Calculated properties

a-Al–Hf–O (25 at.% Al, 12.5 at.% Hf and 62.5 at.% O), point defect C_i | HSE06 hybrid DFT (remark: this method failed its lab check; a learned potential made the glass) | σ of ε(-3/-4) − E_VBM over sites 0.66 eV | σ of ε(+4/+2) − E_VBM over sites 0.25 eV | σ of ε(+2/0) − E_VBM over sites 0.34 eV | σ of ε(0/-2) − E_VBM over sites 0.30 eV | σ of ε(-2/-4) − E_VBM over sites 0.32 eV | σ of ε(+2/-1) − E_VBM over sites 0.23 eV
a-Ta–O (28.6 at.% Ta and 71.4 at.% O), point defect Zn_i | HSE06 hybrid DFT (remark: this method failed its lab check; a learned potential made the glass; the carrier often lies away from the defect) | σ of ε(+2/+1) − E_VBM over sites 0.21 eV | σ of ε(+1/0) − E_VBM over sites 0.40 eV
a-Si–N–O (36.4 at.% Si, 18.2 at.% N and 45.5 at.% O), electrons trapped by the film itself | HSE06 hybrid DFT (remark: this method failed its lab check in oxides; a learned potential made the glass; HSE06 spreads holes too much in silica) | σ of ε(0/-1) − E_VBM over sites 0.86 eV | σ of ε(-1/-2) − E_VBM over sites 0.75 eV | σ of ε(0/-2) − E_VBM over sites 0.62 eV
a-Al–N (50 at.% Al and 50 at.% N), point defect Co_i | HSE06 hybrid DFT (remark: this method failed its lab check in oxides; a learned potential made the glass; often metastable) | σ of ε(+3/+2) − E_VBM over sites 0.26 eV
a-Sr–Ti–O (20 at.% Sr, 20 at.% Ti and 60 at.% O), point defect Cl_O | HSE06 hybrid DFT (remark: this method failed its lab check; a learned potential made the glass; the carrier often lies away from the defect) | σ of ε(0/-1) − E_VBM over sites 0.23 eV | σ of ε(+1/-1) − E_VBM over sites 0.08 eV
amorphous Zr2Al2O7, In on Al's site | HSE06 hybrid DFT (remark: this method failed its lab check; a learned potential made the glass) | σ of ε(0/-1) − E_VBM over sites 0.34 eV | σ of ε(-1/-2) − E_VBM over sites 0.37 eV | σ of ε(0/-2) − E_VBM over sites 0.26 eV
a-La–O (40 at.% La and 60 at.% O), point defect In_La | HSE06 hybrid DFT (remark: this method failed its lab check; a learned potential made the glass) | σ of ε(+1/0) − E_VBM over sites 0.32 eV | σ of ε(0/-1) − E_VBM over sites 0.23 eV | σ of ε(-1/-2) − E_VBM over sites 0.39 eV | σ of ε(0/-2) − E_VBM over sites 0.28 eV
amorphous MgAl2O4, F on O's site | HSE06 hybrid DFT (remark: this method failed its lab check; a learned potential made the glass; the carrier often lies away from the defect) | σ of ε(+1/-1) − E_VBM over sites 0.07 eV
a-Hf–Si–N–O (18.2 at.% Hf, 18.2 at.% Si, 18.2 at.% N and 45.5 at.% O), point defect C_O | HSE06 hybrid DFT (remark: this method failed its lab check in oxides; a learned potential made the glass) | σ of ε(0/-2) − E_VBM over sites 0.09 eV | σ of ε(+2/-1) − E_VBM over sites 0.18 eV | σ of ε(+1/-2) − E_VBM over sites 0.09 eV
a-Ge–O (33.3 at.% Ge and 66.7 at.% O), point defect B_Ge | HSE06 hybrid DFT (remark: this method failed its lab check; a learned potential made the glass) | σ of ε(0/-1) − E_VBM over sites 0.37 eV
a-Hf–O (33.3 at.% Hf and 66.7 at.% O), point defect Nb_Hf | HSE06 hybrid DFT (remark: this method failed its lab check; a learned potential made the glass) | σ of ε(+1/0) − E_VBM over sites 0.18 eV | σ of ε(0/-1) − E_VBM over sites 0.18 eV
a-Sn–O (33.3 at.% Sn and 66.7 at.% O), point defect Ag_i | HSE06 hybrid DFT (remark: this method failed its lab check; a learned potential made the glass) | σ of ε(+2/+1) − E_VBM over sites 0.41 eV
amorphous ZnSnO3, Mg on Zn's site | HSE06 hybrid DFT (remark: this method failed its lab check; a learned potential made the glass; the carrier often lies away from the defect) | σ of ε(+1/0) − E_VBM over sites 0.19 eV
amorphous TeO2, interstitial N | HSE06 hybrid DFT (remark: this method failed its lab check; a learned potential made the glass; often metastable) | σ of ε(-1/-2) − E_VBM over sites 0.24 eV
amorphous La2Hf2O7, Ti on Hf's site | HSE06 hybrid DFT (remark: this method failed its lab check; a learned potential made the glass; the carrier often lies away from the defect) | σ of ε(-1/-2) − E_VBM over sites 0.25 eV